SrHgSe₂ (Pnma) | r2SCAN+rVV10 | cell volume: 456.2 Å³ | number of atoms in the cell: 16 | volume per atom: 28.51 Å³
Ga₄Al₂Sb₃N₃ (Pm) | PET-MAD-S 1.6 (machine-learned potential) | cell volume: 228.7 Å³ | number of atoms in the cell: 12
In3GaSb4Se4 (Cm) | HSE06+D3(BJ) | unit cell volume (24 atoms): 730.5 Å³
bcc indium | r2SCAN | unit cell volume (2 atoms): 53.28 Å³
NbSi3C2Ge2 (Cmm2) | GFN1-xTB (tight binding) (remark: doubtful: it relaxed to a cell whose proportions differ from the given one's by over 8%) | cell volume V: 254.1 Å³ | number of atoms in the cell: 16
SbGaF₆ (R-3) | WC | volume of the conventional unit cell (hexagonal axes): 334.7 Å³ | number of atoms in the cell: 24
C₄H₉NO₄S (Pc) | HSE06+D3 | volume of the conventional unit cell: 361.1 Å³ | number of atoms in the cell: 38
Al₄N₃P (P3m1) | r2SCAN-L | unit-cell volume (Z = 1): 99.22 Å³ | volume per atom: 12.40 Å³